We ran DFT (PBEsol) on MgPb3Se3Te (space group Pmm2) and found that its unit cell volume is 223.0 Å³ and its number of formula units Z is 1. When Cd₃Zn₂S₃Te₂ (space group I-4m2, no. 119) is calculated with PET-OMat-S+D3(BJ) (machine-learned potential), the unit cell volume is 525.6 Å³ and the number of formula units Z is 2. We ran MACE-MPA-0 (machine-learned potential) on NbAu₂ intermetallic (space group I4/mmm, no. 139) and found that its unit cell volume (Z = 2) is 106.5 Å³. When NbBO4 (space group I41/amd) is calculated with DFT (r2SCAN), the unit cell volume is 213.1 Å³, the number of formula units Z is 4 and the volume per atom is 8.880 Å³. We ran DFT (r2SCAN) on hcp Y (space group P63/mmc) and found that its unit cell volume (2 atoms) is 66.97 Å³ and its volume per atom is 33.48 Å³. When MgHgZn₂O₄ (magnesium mercury zinc oxide) (space group P3m1, no. 156) is calculated with PET-OMAD-S (machine-learned potential), the unit cell volume is 104.0 Å³, the number of formula units Z is 1 and the volume per atom is 13.00 Å³. When CsMg₂InF₆ (cesium magnesium indium fluoride) (space group Fm-3m, no. 225) is calculated with r2SCAN+rVV10, the unit cell volume is 557.6 Å³, the number of formula units Z is 4 and the volume per atom is 13.94 Å³. When ZrAuGa2 (space group P4/mmm) is calculated with LAK, the unit cell volume is 72.97 Å³ and the number of formula units Z is 1. We ran DFT (r2SCAN) on Co₃NiAs₈ (cobalt nickel arsenide) (space group Cm, no. 8) and found that its unit cell volume (Z = 2) is 373.7 Å³ and its volume per atom is 15.57 Å³. We ran r2SCAN+rVV10 on Ba₃SbO (space group Pm-3m, no. 221) and found that its unit cell volume (Z = 1) is 154.8 Å³ and its volume per atom is 30.96 Å³. When Ti₃Rh₂In₃ intermetallic (space group P-62m, no. 189) is calculated with SevenNet-0 (machine-learned potential), the unit cell volume (Z = 1) is 144.2 Å³. We ran DFT (PBEsol) on Au4CuIn4 (space group I-42m) and found that its unit cell volume is 359.7 Å³, its number of formula units Z is 2 and its volume per atom is 19.98 Å³. When Bi₆Zn₂Ru₈O₂₇ (bismuth zinc ruthenium oxide) (space group C2, no. 5) is calculated with DFT (r2SCAN), the unit cell volume is 1072 Å³, the number of formula units Z is 2 and the volume per atom is 12.46 Å³. We ran DFT (r2SCAN) on yttrium sesquitelluride (space group R-3c, no. 167) and found that its unit cell volume (hexagonal axes) is 1077 Å³ and its number of atoms in the cell is 30. When C4H15B11Br6Sn (space group P-1) is calculated with rVV10, the unit cell volume (Z = 2) is 985.3 Å³ and the volume per atom is 13.32 Å³. When PbSi₅Ge₆ (space group P3m1, no. 156) is calculated with DFT (PBE), the unit cell volume (Z = 1) is 283.4 Å³.